Computed values

Crystal; Space group; Case; Functional; Electronic heat capacity coefficient [mJ/(mol K²)]
CoPd4In3; P2/m; -0.8% biaxial strain in the (001) plane; PBEsol+DMFT; 69.808